DFT results

At the r2SCAN level, Sc₂PdCu (P4/mmm) shows a unit cell volume of 69.70 Å³ and a number of atoms in the cell of 4.

According to r2SCAN, CaNi₂Si₂ (I4/mmm) has a cell volume (10 atoms) of 151.1 Å³ and a volume per atom of 15.11 Å³.

At the r2SCAN level, U₄Ir₇Be₆ (Im3̄m) shows a volume of the conventional unit cell of 516.1 Å³ and a number of atoms in the cell of 34.

According to r2SCAN, Ti₂InAl (P4/mmm) has a unit cell volume (4 atoms) of 70.02 Å³.

According to mBEEF, Rb₂In₄IClBr₄ (Cmmm) has a volume of the conventional unit cell of 981.9 Å³ and a number of atoms in the cell of 24.

According to PET-MAD-S 1.6 (machine-learned potential), YH₂Cl (P6/mmm) has a unit cell volume (4 atoms) of 67.44 Å³ and a volume per atom of 16.86 Å³.

At the r2SCAN level, Sr₂Zn₃InAl₄ (P4̄m2) shows a unit cell volume of 215.5 Å³ and a number of formula units Z of 1.

According to optPBE-vdW, CoCuSn8 (C222) has a cell volume (20 atoms) of 485.0 Å³ and a volume per atom of 24.25 Å³.

At the PET-OMAD-S (machine-learned potential) level, ZnGa₂S₄ (I4̄2m) shows a unit cell volume of 283.6 Å³ and a number of formula units Z of 2.

At the r²SCAN+rVV10 level, (H₃O)H₂PO₃ (P1) shows a volume of the unit cell of 94.30 Å³, a number of atoms in the cell of 10 and a volume per atom of 9.430 Å³.

At the r2SCAN level, Yb₅Ag₃ (I4/mcm) shows a volume of the unit cell (Z = 4) of 870.7 Å³.

According to PBEsol, ZrNb₂C₂ (Immm) has a unit cell volume (10 atoms) of 138.3 Å³.

At the r2SCAN level, Rh₂NiInC (P4/mmm) shows a conventional cell volume (5 atoms) of 64.50 Å³ and a volume per atom of 12.90 Å³.

At the r²SCAN+rVV10 level, BiFeO (P2/c) shows a unit cell volume (Z = 4) of 220.7 Å³.

At the PBE level, HT-clinoenstatite MgSiO₃ shows a unit-cell volume of 445.5 Å³ and a number of formula units Z of 8.

According to r2SCAN, KRuRhSb₂ (P4/nmm) has a unit cell volume (10 atoms) of 254.2 Å³.

According to r²SCAN+rVV10, BaInAs (P3m1) has a unit cell volume (Z = 1) of 97.23 Å³.

At the r2SCAN level, HfTi₃S₈ (C2/m) shows a unit cell volume (24 atoms) of 475.6 Å³.

At the rev-vdW-DF2 level, Ba₂AgCuAs₂ (P6̄m2) shows a conventional cell volume (Z = 1) of 162.9 Å³.

At the r2SCAN level, La₁₂SnGe₅ (Immm) shows a unit cell volume of 1124 Å³, a number of atoms in the cell of 36 and a volume per atom of 31.21 Å³.

According to PBEsol, In2Al5As4Sb3 (R3m) has a cell volume (hexagonal axes, Z = 3) of 1130 Å³.

At the PBEsol level, Zr₃O (P6₃22) shows a unit-cell volume (8 atoms) of 139.4 Å³.

According to r²SCAN+rVV10, GaNb₄Te₆Se₂ (Imm2) has a conventional cell volume (Z = 2) of 677.0 Å³.

At the MACE-MPA-0 (machine-learned potential) level, ScInGa₂O₆ (R3) shows a unit cell volume (hexagonal axes, 30 atoms) of 338.0 Å³.